Compound	Symmetry	Case	Functional	Result
TeO₃	No. 12	-	r2SCAN+rVV10	Cv (T = 50 K) 10.0 J/(mol K); Cv (T = 100 K) 24.8 J/(mol K); Cv (T = 200 K) 51.2 J/(mol K); Cv (T = 298 K) 69.2 J/(mol K); Cv (T = 600 K) 90.0 J/(mol K); Cv (T = 1000 K) 96.0 J/(mol K)
Au₃Sn	No. 139	-	r²SCAN	energy above the ground-state hull 76 meV/atom; cohesive energy 3.37 eV atom⁻¹; density of states at the Fermi energy 0.25 per eV per atom; bare Sommerfeld coefficient 2.36 mJ/(mol K²); calculated density 15.5 g/cm3; formation energy with SOC 0.022 eV atom⁻¹
LaPd₅Ga₂	No. 71	-	r²SCAN	energy above the ground-state hull 67 meV/atom; cohesive energy 4.50 eV atom⁻¹; density of states at the Fermi energy 0.44 per eV per atom; bare Sommerfeld coefficient 8.40 mJ/(mol K²); calculated density 9.52 g/cm3
Sr₂CdUO₆	No. 14	-	r²SCAN	Cv (T = 50 K) 50 J/(mol K); Cv (T = 100 K) 112 J/(mol K); Cv (T = 200 K) 181 J/(mol K); Cv (T = 298 K) 211 J/(mol K); Cv (T = 600 K) 238 J/(mol K); Cv (T = 1000 K) 245 J/(mol K)
Ni₃Fe₂Sb(PO₄)₆	No. 146	-	r2SCAN+U	energy above the ground-state hull 108 meV/atom; density of states at the Fermi energy 0.18 per eV per atom; bare Sommerfeld coefficient 15.5 mJ/(mol K²); calculated density 3.79 g/cm3; formation energy with SOC -1.983 eV atom⁻¹
BiInS₂	No. 160	-	r2SCAN+rVV10	vibrational entropy at 50 K 34.0 J/(mol K); vibrational entropy at 100 K 76.4 J/(mol K); vibrational entropy at 200 K 135.6 J/(mol K); vibrational entropy at 298 K 173.2 J/(mol K); vibrational entropy at 600 K 241.6 J/(mol K); vibrational entropy at 1000 K 292.0 J/(mol K)
WMo2S2Te4	P3m1	+2% uniaxial strain along [11-20]	PBEsol+DMFT	Sommerfeld coefficient γ 1.710 mJ/(mol K²)
Ba₂CuAu₃	No. 69	-	r²SCAN	energy above the ground-state hull 16 meV/atom; cohesive energy 3.69 eV atom⁻¹; density of states at the Fermi energy 0.32 per eV per atom; bare Sommerfeld coefficient 4.56 mJ/(mol K²); calculated density 9.35 g/cm3; formation energy with SOC -0.644 eV atom⁻¹